| Crystal | Symmetry | Method | Result |
|---|---|---|---|
| Li2CaP2O7 | R32 | r²SCAN | avg. Bader vol. (Li) 3.4 Å3; avg. Bader vol. (Ca) 12.5 Å3; avg. Bader vol. (P) 2.8 Å3; avg. Bader vol. (O) 17.9 Å3 |
| tetragonal Cs₅Br₄F | No. 79 | r2SCAN+rVV10 | avg. Bader vol. (Cs) 40.0 Å3; avg. Bader vol. (Br) 47.5 Å3; avg. Bader vol. (F) 21.2 Å3 |
| tetragonal GdRu₂P₂ | No. 139 | r²SCAN | avg. Bader vol. (Gd) 16.1 Å3; avg. Bader vol. (Ru) 15.9 Å3; avg. Bader vol. (P) 15.4 Å3 |
| SrZnZr2N4 | Cmcm | r²SCAN | avg. Bader vol. (Sr) 16.2 Å3; avg. Bader vol. (Zn) 9.5 Å3; avg. Bader vol. (Zr) 11.1 Å3; avg. Bader vol. (N) 14.6 Å3 |
| tetragonal Zr₃CuZn₂ | No. 123 | r²SCAN | avg. Bader vol. (Zr) 16.6 Å3; avg. Bader vol. (Cu) 18.9 Å3; avg. Bader vol. (Zn) 19.7 Å3 |
| monoclinic RhSF | No. 14 | r²SCAN | avg. Bader vol. (Rh) 14.1 Å3; avg. Bader vol. (S) 17.7 Å3; avg. Bader vol. (F) 11.5 Å3 |
| tetragonal TiMn₃Pd₁₂ | No. 123 | r²SCAN | avg. Bader vol. (Ti) 9.5 Å3; avg. Bader vol. (Mn) 10.9 Å3; avg. Bader vol. (Pd) 16.3 Å3 |
| rhombohedral La₂Pt₆ZnB | No. 166 | r²SCAN | avg. Bader vol. (La) 20.2 Å3; avg. Bader vol. (Pt) 21.1 Å3; avg. Bader vol. (Zn) 12.2 Å3; avg. Bader vol. (B) 5.4 Å3 |
| orthorhombic Sr₃GaAs₃ | No. 62 | r2SCAN+rVV10 | avg. Bader vol. (Sr) 20.6 Å3; avg. Bader vol. (Ga) 15.3 Å3; avg. Bader vol. (As) 40.5 Å3 |
| TiNb2Si6 | C222 | r²SCAN | avg. Bader vol. (Ti) 9.7 Å3; avg. Bader vol. (Nb) 13.7 Å3; avg. Bader vol. (Si) 15.4 Å3 |
| tetragonal HfTa₅Mn₄ | No. 123 | r²SCAN | avg. Bader vol. (Hf) 16.1 Å3; avg. Bader vol. (Ta) 16.1 Å3; avg. Bader vol. (Mn) 13.9 Å3 |
| tetragonal Ti₂V₂Pd | No. 139 | r²SCAN | avg. Bader vol. (Ti) 11.5 Å3; avg. Bader vol. (V) 14.7 Å3; avg. Bader vol. (Pd) 21.3 Å3 |